DFT results

Calculations on Ga<sub>4</sub>AlP<sub>2</sub>BiSb<sub>2</sub> (Cm) with HSE yield a computed E<sub>g</sub> of 0.75 eV.

With revPBE0, we obtain for BaHfP<sub>2</sub>O<sub>8</sub> (P-3m1) (-0.75% equibiaxial strain in (0001)) a computed E<sub>g</sub> of 7.11 eV.

With LC-ωPBE, we obtain for Cs<sub>3</sub>NaMoWO<sub>8</sub> (P3m1) a computed E<sub>g</sub> of 12.07 eV.

With DD-r²SCANH with spin-orbit coupling, we obtain for c-trihafnium tetranitride a computed E<sub>g</sub> of 1.84 eV. Experiment gives Hf3N4 (I-43d) a band gap of 1.8 eV (cubic Th3P4 type, nearly direct; spectroscopy combined with theory, soft X-ray spectroscopy).